Computed values

Formula & Space group & Functional & Cell volume per atom [A^3/atom] \\
\hline
Ti$_6$PdBi & Pm-3 & r²SCAN & 17.3 \\
AuCu$_5$ & P-62m & r²SCAN & 12.6 \\